Q: What does DFT-r2SCAN give for Sr₂Mg₁₂Ga₇ (P3̄)?
A: The energy above hull is 23 meV/atom, the cohesive energy is 2.33 eV/atom, the states at Fermi level is 0.49 per eV per atom, the unenhanced Sommerfeld coefficient is 24.1 mJ/(mol K²) and the density is 3.35 g/cm³.

Q: What does DFT-r2SCAN give for NiRh₆Al₅ (Cmmm)?
A: The energy above hull is 0.0 meV/atom, the cohesive energy is 5.59 eV/atom, the states at Fermi level is 0.23 per eV per atom, the unenhanced Sommerfeld coefficient is 6.6 mJ/(mol K²) and the density is 8.58 g/cm³.

Task: estimate the DFT-r2SCAN result for HoNi₅Ge₃ (Pnma).
Answer: energy above hull 0.0 meV/atom, states at Fermi level 0.45 per eV per atom, unenhanced Sommerfeld coefficient 9.54 mJ/(mol K²) and density 9.19 g/cm³

Task: estimate the DFT-r2SCAN result for SrLa2YFe (P4/mmm).
Answer: energy above hull 188 meV/atom, cohesive energy 3.51 eV/atom, states at Fermi level 0.75 per eV per atom, unenhanced Sommerfeld coefficient 8.80 mJ/(mol K²) and density 4.78 g/cm³

Q: What does r2SCAN, quasi-harmonic to first order, at constant pressure, with the electrons' part, if any give for NiSn (P63/mmc)?
A: The heat capacity at constant pressure at 300 K by r2SCAN is 49.0 J/(mol K).

Task: estimate the DFT-r2SCAN result for MgY₂Al (Fm3̄m).
Answer: lowest optical phonon at the zone centre (negative if imaginary) 159.9 cm⁻¹, mean linear thermal expansion coefficient at 300 K 11.42 10⁻⁶/K, mean Grüneisen parameter at 300 K 1.236, heat capacity at constant pressure at 300 K 96.60 J/(mol K) and entropy at 298.15 K 135.00 J/(mol K)

Task: estimate the DFT-r2SCAN result for Ni₃AgO (Pm3̄m).
Answer: energy above hull 305 meV/atom, cohesive energy 4.10 eV/atom, states at Fermi level 0.50 per eV per atom, unenhanced Sommerfeld coefficient 5.85 mJ/(mol K²) and density 8.78 g/cm³

Q: What does DFT-r2SCAN give for La₆AuZn₂ (Fmmm)?
A: The energy above hull is 28 meV/atom, the cohesive energy is 3.67 eV/atom, the states at Fermi level is 0.83 per eV per atom, the unenhanced Sommerfeld coefficient is 17.64 mJ/(mol K²), the density is 6.96 g/cm³ and the formation energy with spin-orbit coupling is -0.350 eV/atom.